[PET-OMAD-S (machine-learned potential)] beta-CuI [P6_3mc, No. 186]: unit cell volume = 105.7 Å³, number of atoms in the cell = 4